NaTaN2 (sodium tantalum nitride) (space group I-42d)
functional: vdW-DF-C09
formation energy per atom: -1.20 eV/atom

PdRh3Ni4As2P2 (space group P1)
functional: HSE
remark: doubtful: it includes the strain energy of another functional's geometry
ΔE relative to the I4mm configuration: -1.516 meV atom⁻¹

Si–Ba–Zr–O glass (21.2 at.% Si, 9.5 at.% Ba, 5.8 at.% Zr and 63.5 at.% O)
functional: r2SCAN+rVV10
remark: a learned potential made the glass; this method failed its lab check; its conductivities tend to be low
thermal conductivity (Allen-Feldman, 300 K): 0.552 W/m-K
thermal diffusivity α at 300 K: 0.301 mm²/s

4H-SiC (space group P63mc), N on C's site next to Ti on Si's site
functional: r²SCAN
lowest energy found at a separation of 3.61 Å relative to the nearest-neighbor pair (charge state +1): 0.53 eV

BaZnCo2F8 (barium zinc cobalt fluoride) (space group P-1)
functional: r2SCAN+U shifted to the HSE06 gap
n(0): 1.52
electronic contribution to the dielectric constant: 2.32
refractive index at 589 nm: 1.53
birefringence Δn at long wavelengths: 0.036
double refraction for 589 nm light: 0.038
Abbe value: 65

SnS2 on SnSe
functional: HSE06 with r2SCAN's spin-orbit shift
remark: unreliable, as it has next to no gap
calculated band gap Eg of SnSe: 1.510 eV
calculated band gap Eg of SnS2: 2.457 eV

BaPtGa2 intermetallic (space group Cmcm), (100) face, terminated by BaPtGa2 over BaPtGa2
functional: r²SCAN
mean tensile surface stress (τ11 + τ22)/2: 0.6 N/m

ScIn2GaN4 (space group Pmn21)
functional: r²SCAN
shear modulus: 60 GPa
E: 159 GPa

AgAuI4 (silver gold iodide) (space group C2/m)
functional: r2SCAN+D3(BJ)
reflectivity at 589 nm: 15.22 %
refractive index at 589 nm: 1.416
k (589 nm): 0.919
refractive index at 193 nm: 1.656
k (193 nm): 1.678

CuScS2 (space group Pnma), at 300 K
functional: r²SCAN
cubic anharmonic force as a percentage of the harmonic force at classical thermal displacements: 23
4ph percentage of the scattering rate of heat-carrying modes: 15
Wigner coherence term as a percentage of total κL: 12

LiLa2FeO6 (lithium lanthanum iron oxide) (space group R-3), substitutional Ra on the La site, substitution level 1/8
functional: r2SCAN+rVV10
remark: not the ground state
M_tot per cell: 13 Bohr magnetons
highest spin magnetic moment among all atomic sites: 2.415 Bohr magnetons

CsZnGaTe3 (cesium zinc gallium telluride) (space group C2/c)
functional: r²SCAN
shear modulus: 11 GPa
E: 29 GPa

half-Heusler titanium nickel tin(100) surface (space group F-43m), spin-restricted
functional: r²SCAN
surface energy: 2.04 J m⁻²

Ag4WO5 (silver tungsten oxide) (space group I-4)
functional: HSE
net spin moment: 0.00 μB/atom

Ni2In-type MnCoSi (space group P63/mmc)
functional: r²SCAN
formation energy per atom: -0.37 eV/atom

HfTa2Nb intermetallic (space group Immm)
functional: r²SCAN
hyperbolic bandwidth: 0.00 eV
avg. Im ε_inter for λ from 800 to 2500 nm: 42